r²SCAN predicts that hexagonal Ta2NiZn3 (space group P6_3/mmc) has a volume of the conventional unit cell of 168.6 Å³ and a number of atoms in the cell of 12.
GGA-PBEsol gives tetragonal CdHgTe2 (space group P4/mmm) a volume of the conventional unit cell of 108.4 Å³ and a number of formula units Z of 1.
r2SCAN+rVV10 gives trigonal BaEuAu2As2 (space group P-3m1) a volume of the conventional unit cell (Z = 1) of 150.0 Å³.
PET-OMat-S (machine-learned potential) gives triclinic CuAg3Zn2Sn2S8 (space group P1) a volume of the conventional unit cell of 365.3 Å³ and a number of formula units Z of 1.
PBE+U predicts that Eu2Rh3Pb5 (space group Cmc21) has a volume of the conventional unit cell (40 atoms) of 986.8 Å³ and a volume per atom of 24.67 Å³.
SevenNet-0 (machine-learned potential) gives orthorhombic Co7LiCu4 (space group Pmm2) a volume of the conventional unit cell of 134.7 Å³ and a number of formula units Z of 1.
r2SCAN+rVV10 gives orthorhombic Ga7P7H3Cl3 (space group Pmn2_1) a volume of the conventional unit cell (Z = 2) of 788.8 Å³ and a volume per atom of 19.72 Å³.
PET-MAD-S 1.6 (machine-learned potential) predicts that cubic Fr2RbLuF6 (space group Fm-3m) has a volume of the conventional unit cell of 911.7 Å³, a number of formula units Z of 4 and a volume per atom of 22.79 Å³.
r²SCAN gives rhombohedral CdHg2Zn2Te5 (space group R3m) a volume of the conventional unit cell (hexagonal axes) of 977.7 Å³ and a number of atoms in the cell of 30.
r2SCAN+rVV10 predicts that orthorhombic GeS (space group Pnma) has a volume of the conventional unit cell (8 atoms) of 168.5 Å³.
GGA-PBE gives orthorhombic LiGe2N3 (space group Cmc2_1) a volume of the conventional unit cell (Z = 4) of 274.6 Å³ and a volume per atom of 11.44 Å³.
PET-OMAD-S+D3(BJ) (machine-learned potential) gives monoclinic CdZn4S2Te3 (space group Cm) a volume of the conventional unit cell (20 atoms) of 487.6 Å³.